Formula & Space group & Method & Volume [Å³/atom] \\
\hline
intermetallic Ba2Ag3InSn4 & P-4m2 & r2SCAN meta-GGA & 28.0 \\
PbBi7O8Cl8 & Pmm2 & HSE06+D3 & 18.1 \\